DFT results

Crystal  Symmetry  Theory  Result
Ni7Sn  P-6m2  r2SCAN  cell volume (8 atoms) 93.04 Å³
TlCdClF2  P4mm  r2SCAN+rVV10  unit cell volume (Z = 1) 103.4 Å³; volume per atom 20.68 Å³